With a calculation of effective masses (r2SCAN on HSE06's structure, without spin-orbit coupling), we obtain for CaCdGe2N4 (I-4) a r²SCAN mean hole effective mass m_h* of 2.49 m0, an electron density-of-states effective mass of 0.20 m0, a smallest principal value of the conduction-band effective mass tensor of 0.20 m0, a maximum directional electron effective mass of 0.21 m0, an interband spacing to the next-higher band at the electron band edge of 2.19 eV and a m*_DOS,h of 8.05 m0.